Simulation summary

MACE-MPA-0 (machine-learned potential) predicts that Sr$_2$Pd$_3$Au$_3$Ga$_2$ (C2/m) has an elastic Debye temperature θ$_D$ of 187.0 K.